vdW-DF3-opt2 predicts that Ta4AlC3 (P63/mmc) (remark: the same as without the splitting, since it is a metal in vdW-DF3-opt2) has a highest Γ-point phonon frequency including LO-TO splitting of 715 cm-1.

PBEsol predicts that rhombohedral RbClO3 (No. 160) has a highest Γ-point phonon frequency including LO-TO splitting of 1002 cm-1.